Computed values

Ti2VCo [F-43m, cubic]; DFT (r2SCAN); calculated density: 5.99 g/cc; E_coh: 4.67 eV per atom; DOS at the Fermi level: 1.22 per eV per atom
Tl4Nb2S11 [C2, monoclinic]; r2SCAN+rVV10; calculated density: 5.27 g/cc; energy relative to competing phases: 51 meV/atom; E_coh: 3.95 eV per atom
O3N2H6S [R3, rhombohedral]; r2SCAN+D4; calculated density: 1.58 g/cc; energy relative to competing phases: 131 meV/atom [expt.: O3N2H6S (Pbca): density 1.77 g/cm³ (293 K)]
Sr2VSiO6 [Fm-3m, cubic]; DFT (r2SCAN); calculated density: 5.47 g/cc; energy relative to competing phases: 127 meV/atom; E_coh: 6.02 eV per atom; DOS at the Fermi level: 0.07 per eV per atom
Li2ThN2 [P-3]; r2SCAN+rVV10; calculated density: 7.03 g/cc; energy relative to competing phases: -114 meV/atom; E_coh: 5.08 eV per atom [expt.: density 6.95 g/cm³ (X-ray density)]
RhHgPb [P4/mbm, tetragonal], ISPIN = 1; r2SCAN+rVV10; calculated density: 13.36 g/cc; E_coh: 3.32 eV per atom; DOS at the Fermi level: 0.322 per eV per atom
Pb2O3 [P21/c]; r2SCAN+rVV10; calculated density: 10.01 g/cc; energy relative to competing phases: -5 meV/atom; E_coh: 4.10 eV per atom [expt.: density 10.05 g/cm³ (monoclinic)]
wilkmanite (trinickel tetraselenide); r2SCAN+rVV10; calculated density: 7.00 g/cc; energy relative to competing phases: 34 meV/atom; E_coh: 3.99 eV per atom; DOS at the Fermi level: 0.42 per eV per atom [expt.: density 6.88 g/cm³ (wilkmanite)]
Ba3WO5Cl2 [Imm2]; r2SCAN+rVV10; calculated density: 5.66 g/cc; E_coh: 5.86 eV per atom
TlMnTe2 [P63/mmc, hexagonal]; DFT (r2SCAN); calculated density: 7.32 g/cc; E_coh: 2.90 eV per atom; DOS at the Fermi level: 0.393 per eV per atom
CsBrF [I4/mmm, tetragonal]; DFT (r2SCAN); calculated density: 4.13 g/cc; energy relative to competing phases: -19 meV/atom
NiPtTe2 [R3m, rhombohedral]; r2SCAN+rVV10; calculated density: 9.90 g/cc; energy relative to competing phases: 79 meV/atom; E_coh: 4.25 eV per atom; DOS at the Fermi level: 0.48 per eV per atom
CaCu2F9 [P321, trigonal]; DFT (r2SCAN); calculated density: 3.74 g/cc; E_coh: 3.58 eV per atom
Tl3CuO2 [C2/c]; DFT (r2SCAN); calculated density: 8.97 g/cc; energy relative to competing phases: 42 meV/atom; E_coh: 3.23 eV per atom
half-Heusler YNiSb, ε_[001] = -1.5%, uniaxial; DFT (PBEsol); calculated density: 7.324 g/cc; average distance from each atom to its closest neighbor: 2.707 angstrom; shortest Sb–X distance (X in the first shell): 2.707 angstrom; d_max from Sb to its first coordination shell: 2.707 angstrom; average lateral strain: 0.291 %
Ca4Al5B11O28 [P2]; DFT (r2SCAN); calculated density: 3.41 g/cc; energy relative to competing phases: 21 meV/atom; E_coh: 6.59 eV per atom
PbGe4Se5 [P3m1, trigonal]; vdW-DF3-opt2; calculated density: 6.09 g/cc; energy relative to competing phases: 38 meV/atom
Ag2RuO2(AsO4) [P-1, triclinic]; DFT (r2SCAN); calculated density: 5.96 g/cc; energy relative to competing phases: 34 meV/atom; E_coh: 4.07 eV per atom
BaGa2Ge2 [I4/mmm, tetragonal]; DFT (r2SCAN); calculated density: 5.93 g/cc; energy relative to competing phases: 102 meV/atom; E_coh: 3.48 eV per atom; DOS at the Fermi level: 0.33 per eV per atom
CsLa2I5 [P4/mbm, tetragonal]; r2SCAN+rVV10; calculated density: 5.26 g/cc; energy relative to competing phases: 44 meV/atom; E_coh: 3.71 eV per atom
Zr3SnH [Pm-3m, cubic]; DFT (r2SCAN); calculated density: 7.26 g/cc; energy relative to competing phases: 34 meV/atom; E_coh: 5.03 eV per atom; DOS at the Fermi level: 1.17 per eV per atom
LiMn2TeO6 [Pc, monoclinic]; DFT (r2SCAN); calculated density: 5.11 g/cc; energy relative to competing phases: 77 meV/atom; E_coh: 4.49 eV per atom
LiPt2S3 [P63mc, hexagonal]; r2SCAN+rVV10; calculated density: 6.97 g/cc; E_coh: 4.50 eV per atom
AsF3 (arsenic trifluoride) [P213, cubic]; r2SCAN+D4; calculated density: 2.96 g/cc; energy relative to competing phases: 30 meV/atom
Na2C2O4 [I41/amd]; DFT (r2SCAN); calculated density: 2.56 g/cc; energy relative to competing phases: 78 meV/atom; E_coh: 5.18 eV per atom
CsBaAs [P4/nmm, tetragonal]; r2SCAN+rVV10; calculated density: 4.31 g/cc; energy relative to competing phases: 50 meV/atom; E_coh: 2.99 eV per atom
Na3Bi (sodium bismuthide) [P63/mmc, hexagonal]; r2SCAN+rVV10; calculated density: 3.99 g/cc; energy relative to competing phases: 106 meV/atom; E_coh: 1.88 eV per atom; DOS at the Fermi level: 0.12 per eV per atom [expt.: density 3.7 g/cm³]
FeTiO4 [Cmmm, orthorhombic]; r2SCAN+rVV10; calculated density: 4.61 g/cc; E_coh: 5.90 eV per atom
pyrochlore Cd2Ru2O7; DFT (r2SCAN); calculated density: 6.88 g/cc; E_coh: 4.35 eV per atom
BaZn2P2 [I4/mmm]; DFT (r2SCAN); calculated density: 5.15 g/cc; energy relative to competing phases: 25 meV/atom; E_coh: 3.17 eV per atom
TaI2F7 [C2/c, monoclinic]; rev-vdW-DF2; calculated density: 4.49 g/cc; energy relative to competing phases: 143 meV/atom
Na5AuO2Se [P4/mmm, tetragonal]; r2SCAN+rVV10; calculated density: 3.97 g/cc; energy relative to competing phases: -2 meV/atom; E_coh: 3.21 eV per atom